With r²SCAN, we obtain for triclinic intermetallic MgRu (No. 1) a volume of the conventional unit cell (Z = 10) of 318.6 Å³.
Calculations on Sm (Fm-3m) with r²SCAN yield a unit cell volume (4 atoms) of 135.2 Å³.
With SOGGA, we obtain for tetragonal hafnium titanium indium carbide HfTi2InC (No. 123) a unit cell volume (5 atoms) of 78.80 Å³.
With r²SCAN, we obtain for hexagonal intermetallic MnNi3 (No. 194) a volume of the unit cell (16 atoms) of 178.7 Å³.
With r²SCAN+U+rVV10, we obtain for rhombohedral lead titanate (No. 148) a volume of the unit cell (hexagonal axes) of 457.8 Å³, a number of formula units Z of 6 and a volume per atom of 15.26 Å³.
With GGA-PBEsol, we obtain for B1 hafnium nitride a cell volume V (Z = 4) of 90.53 Å³.
With r²SCAN, we obtain for triclinic gallium zirconium tantalum oxide GaZr2TaO8 (No. 2) a conventional cell volume (Z = 2) of 262.8 Å³.
With r²SCAN+rVV10, we obtain for AgCu3In4Te8 (P1) a cell volume V (Z = 1) of 490.7 Å³ and a volume per atom of 30.67 Å³.
With HSE, we obtain for tetragonal cesium strontium tin telluride Cs2SrSnTe4 (No. 121) a volume of the unit cell (16 atoms) of 701.3 Å³.
Calculations on tetragonal intermetallic Sc3Ag2Zn (No. 123) with HSE yield a cell volume (6 atoms) of 118.5 Å³.
With r²SCAN, we obtain for cubic intermetallic FeRhCoGa (No. 216) a conventional cell volume of 201.5 Å³, a number of formula units Z of 4 and a volume per atom of 12.59 Å³.
Calculations on tetragonal Y2VAsO8 (No. 119) with GGA-PBEsol yield a unit-cell volume of 315.0 Å³, a number of atoms in the cell of 24 and a volume per atom of 13.12 Å³.